Simulation summary

Ca/MgS(2 ML)/GaP(110) was studied in LDA, where its electron barrier equals 1.51 eV, its log10 of the density of mid-gap states equals 13.11 per eV and cm², its work of separation equals 1.50 J/m² and its pinning slope S equals 0.26.